{"formula": "defect chalcopyrite HgAl2Se4", "sg": "I-4", "xc": "DFT (PBEsol)", "cell volume (14 atoms) [Å³]": 354.8}
{"formula": "Cu2GaSi", "sg": "P4/mmm", "xc": "DFT (PBEsol)", "cell volume (Z = 1) [Å³]": 51.88}
{"formula": "KTa3MoSi8N16", "sg": "P-6m2", "xc": "DFT (r2SCAN)", "cell volume [Å³]": 360.8, "number of formula units Z": 1}
{"formula": "wurtzite GaSb", "xc": "PBE+D3(BJ)", "cell volume [Å³]": 115.1, "number of atoms in the cell": 4}
{"formula": "RbHgSbSe3", "sg": "P21/c", "xc": "r²SCAN+rVV10", "cell volume (24 atoms) [Å³]": 740.2}
{"formula": "Li2ZnSi", "sg": "F-43m", "xc": "DFT (PBE)", "cell volume (16 atoms) [Å³]": 220.8}
{"formula": "η2-CuAl", "sg": "C2/m", "xc": "DFT (r2SCAN)", "cell volume (20 atoms) [Å³]": 273.8, "volume per atom [Å³]": 13.69}
{"formula": "CrAsO4", "sg": "Cmcm", "xc": "DFT (PBEsol)", "remark": "not the ground state", "cell volume (24 atoms) [Å³]": 265.6}
{"formula": "YP", "sg": "Fm-3m", "xc": "DFT (LDA)", "cell volume (Z = 4) [Å³]": 171.8}
{"formula": "Sc2CoGeSi", "sg": "C2/m", "xc": "DFT (PBEsol)", "cell volume [Å³]": 320.0, "number of atoms in the cell": 20}
{"formula": "VCrPt4", "sg": "Pmmm", "xc": "DFT (PBEsol)", "cell volume [Å³]": 83.89, "number of atoms in the cell": 6}
{"formula": "PbCaRu2O6", "sg": "I-42m", "xc": "SevenNet-0 (machine-learned potential)", "cell volume [Å³]": 245.2, "number of formula units Z": 2, "volume per atom [Å³]": 12.26}
{"formula": "Ba2ThAg2Se5", "sg": "C2/m", "xc": "r²SCAN+D3(BJ)", "cell volume [Å³]": 570.4, "number of formula units Z": 2, "volume per atom [Å³]": 28.52}
{"formula": "CdAlSiN3", "sg": "P21", "xc": "DFT (r2SCAN)", "cell volume (12 atoms) [Å³]": 136.0}
{"formula": "Ag3O", "sg": "P-31m", "xc": "optB88-vdW", "cell volume (Z = 2) [Å³]": 126.0}
{"formula": "Ti3Rh4In", "sg": "R-3m", "xc": "DFT (r2SCAN)", "cell volume (hexagonal axes) [Å³]": 369.4, "number of atoms in the cell": 24}
{"formula": "ilmenite-type LiTaO3", "xc": "DFT (PBE)", "cell volume (hexagonal axes) [Å³]": 344.4, "number of formula units Z": 6}
{"formula": "AlSi12C12NH", "sg": "P-3m1", "xc": "r²SCAN+rVV10", "cell volume (Z = 2) [Å³]": 555.7, "volume per atom [Å³]": 10.29}
{"formula": "W2S3Se", "sg": "P3m1", "xc": "GFN1-xTB (tight binding)", "cell volume [Å³]": 104.6, "number of atoms in the cell": 6, "volume per atom [Å³]": 17.44}
{"formula": "MgBeSn2P2As2", "sg": "P1", "xc": "SG4", "cell volume (8 atoms) [Å³]": 184.5, "volume per atom [Å³]": 23.06}
{"formula": "Ba3CdO4", "sg": "Pm-3m", "xc": "PBE+D3", "cell volume [Å³]": 162.7, "number of formula units Z": 1, "volume per atom [Å³]": 20.33}
{"formula": "W3P", "sg": "I-42m", "xc": "DFT (r2SCAN)", "cell volume (Z = 8) [Å³]": 465.3, "volume per atom [Å³]": 14.54}
{"formula": "MnNi3Al2", "sg": "P4/mmm", "xc": "DFT (PBEsol)", "cell volume (6 atoms) [Å³]": 70.51}
{"formula": "WPd2Ag", "sg": "P4/mmm", "xc": "vdW-DF3-opt1", "cell volume [Å³]": 61.57, "number of atoms in the cell": 4}
{"formula": "Nb3Ru", "sg": "Pm-3n", "xc": "DFT (LDA)", "cell volume (8 atoms) [Å³]": 130.3}
{"formula": "InGa4P3As2", "sg": "R3m", "xc": "GFN1-xTB (tight binding)", "cell volume (hexagonal axes) [Å³]": 701.8, "number of formula units Z": 3}
{"formula": "Li4CoMn3(PO4)4", "sg": "Pm", "xc": "r²SCAN+U", "cell volume [Å³]": 297.1, "number of atoms in the cell": 28, "volume per atom [Å³]": 10.61}
{"formula": "Na3Pd12Ag", "sg": "Im-3m", "xc": "DFT (r2SCAN)", "cell volume (32 atoms) [Å³]": 498.9, "volume per atom [Å³]": 15.59}
{"formula": "α-Ti3C2Si", "xc": "DFT (PBE)", "cell volume [Å³]": 145.2, "number of atoms in the cell": 12}
{"formula": "BeMg7S6Se2", "sg": "P3m1", "xc": "DFT (r2SCAN)", "cell volume [Å³]": 358.8, "number of formula units Z": 1}
{"formula": "Hf5TiN6", "sg": "C2/m", "xc": "MACE-MPA-0 (machine-learned potential)", "cell volume (24 atoms) [Å³]": 273.0, "volume per atom [Å³]": 11.37}
{"formula": "Ti2TaNb", "sg": "P4/mmm", "xc": "DFT (r2SCAN)", "cell volume [Å³]": 70.80, "number of formula units Z": 1}